Bi3SbS4Te2 (Pm) / r2SCAN+D3(BJ) / unit-cell volume 284.5 Å³ / number of formula units Z 1
orthorhombic F1 O2 Pd1 (C222$_{1}$) / LDA / cell volume V (Z = 4) 171.0 Å³ / volume per atom 10.68 Å³
monoclinic Rb4 S1 Se4 Te1 (Cm) / SG4 / volume of the conventional unit cell 668.6 Å³ / number of formula units Z 2
orthorhombic MnCoSi (Pnma) / PBEsol / unit cell volume (Z = 4) 138.1 Å³
rhombohedral Ga7 N5 P2 (R3m) / GFN1-xTB (tight binding) / volume of the conventional unit cell (hexagonal axes, 42 atoms) 666.7 Å³ / volume per atom 15.87 Å³
CsNaInBi (R3m) / r2SCAN+D4 / unit cell volume (hexagonal axes) 498.2 Å³ / number of formula units Z 3 / volume per atom 41.51 Å³
filled skutterudite BaFe$_{4}$P$_{12}$ / PBE / volume of the conventional unit cell 489.9 Å³ / number of atoms in the cell 34
monoclinic Ge1 Se2 Sr1 (Cm) / r2SCAN / unit cell volume 229.9 Å³ / number of formula units Z 2 / volume per atom 28.74 Å³
ZrGeO4 (I41/a) / PBEsol / cell volume V 249.7 Å³ / number of atoms in the cell 24
orthorhombic Al1 As2 In3 Sb2 (Cmm2) / HSE06 / cell volume V 482.0 Å³ / number of atoms in the cell 16
monoclinic Hf1 O4 Si1 (C2) / PET-OMat-S (machine-learned potential) / unit cell volume 472.9 Å³ / number of formula units Z 4
Al2PSb (R3m) / PET-MAD-S 1.6+D3(BJ) (machine-learned potential) / unit cell volume (hexagonal axes) 293.1 Å³ / number of formula units Z 3 / volume per atom 24.43 Å³
BaPbTi2O6 (Pmm2) / MACE-MPA-0 (machine-learned potential) / unit cell volume 140.3 Å³ / number of formula units Z 1
orthorhombic Co6 Cu1 Ti5 (Immm) / EAM (force field) (remark: doubtful: it relaxed to a cell whose proportions differ from the given one's by over 8%) / volume of the unit cell 329.5 Å³ / number of atoms in the cell 24
tetragonal Co1 Ni2 Zn1 (P4/mmm) / PET-OMat-S (machine-learned potential) / unit cell volume (Z = 1) 45.92 Å³ / volume per atom 11.48 Å³
monoclinic Al1 Ga1 K2 O4 (P2/m) / r2SCAN / unit cell volume (8 atoms) 92.89 Å³
Ga2SiGeO6 (P31m) / MACE-MPA-0 (machine-learned potential) / cell volume (10 atoms) 125.4 Å³
tetragonal Ge4 La2 Rh3 Zn1 (P$\bar{4}$m2) / r2SCAN / unit cell volume (Z = 1) 189.1 Å³
monoclinic Al1 As2 Ga1 (Cc) / GFN1-xTB (tight binding) / cell volume 729.5 Å³ / number of formula units Z 8
trigonal Fe1 Ni1 Te2 (P$\bar{3}$m1) / PBE / cell volume V (Z = 1) 73.91 Å³
double perovskite Sr$_{2}$CaWO$_{6}$ (P2$_{1}$/c) / vdW-DF3-opt2 / cell volume 276.2 Å³ / number of formula units Z 2
DyPtBi (F-43m) / r2SCAN / unit cell volume 303.4 Å³ / number of atoms in the cell 12 / volume per atom 25.28 Å³
LiMn3O4 (I-42m) / r2SCAN+U / unit-cell volume (Z = 2) 182.7 Å³
rhombohedral Fe1 In3 Ir4 O14 (R$\bar{3}$m) / PBEsol (remark: doubtful) / cell volume (hexagonal axes, Z = 3) 734.2 Å³
Na12Ag3InCl16 (Im-3m) / r2SCAN+rVV10 / conventional cell volume 1418 Å³ / number of atoms in the cell 64
monoclinic Cr1 Mn1 O8 P2 (P2$_{1}$/m) / PBE+U / volume of the unit cell 279.4 Å³ / number of formula units Z 2
Zr2Ni2Sn (Cmmm) / r2SCAN / unit cell volume 175.4 Å³ / number of formula units Z 2
cubic Ru1 Si1 W1 (F$\bar{4}$3m) / MACE-MPA-0 (machine-learned potential) / unit-cell volume 200.5 Å³ / number of formula units Z 4
tetragonal In3 Ni4 (I4/mmm) / SOGGA11 / conventional cell volume (14 atoms) 233.6 Å³
rhombohedral C1 Si3 (R3m) / PBE / unit-cell volume (hexagonal axes) 177.8 Å³ / number of formula units Z 3
orthorhombic O5 Si1 Y2 (Cmcm) / MACE-MPA-0 (machine-learned potential) / unit cell volume 438.5 Å³ / number of formula units Z 4
Cu(NO3)2·6H2O (P-1) / r2SCAN+U+rVV10 / unit-cell volume 443.3 Å³ / number of atoms in the cell 54